Cr<sub>8</sub>HfTa<sub>3</sub> (space group No. 156) by DFT-r2SCAN => plasma frequency 2.92 eV, rms Fermi velocity 2.66 ×10⁵ m/s, resistivity times mean free path 16.7 ×10⁻¹⁶ Ω m², lowest plasma frequency 2.83 eV, highest plasma frequency 2.97 eV, resistivity times mean free path along best axis 15.1 ×10⁻¹⁶ Ω m²
silver tetrachlorogallate (space group No. 82) by r²SCAN+rVV10 => volume 26.7 Å³ per atom